DFT results

We ran r²SCAN+rVV10 on SnBrF in P4/nmm, tetragonal and found that its magnetic moment is 0.00 μB per atom.
We ran SevenNet-l3i5 (machine-learned potential) on Na₂LiRh₃O₆ in C2/m, monoclinic and found that its formation energy is -1.14 eV per atom.
We ran PET-OMAD-S (machine-learned potential) on ordered ZnSe₀.₅S₀.₅ in P4̄m2, tetragonal and found that its transverse speed of sound in a polycrystal is 2.517 km/s and its elastic Debye temperature is 304.9 K.
We ran r²SCAN on LuScCm₂O₆ in C2/m, monoclinic and found that its volume is 13.1 Å³ per atom.